Calculated properties

Cu2Fe5(PO4)6 (space group P-1) by r2SCAN+U => magnetization M 0.0 μB/atom
silver cadmium aluminum telluride AgCdAlTe3 (space group C2221) by DFT (r2SCAN) => magnetization M 0.0 μB/atom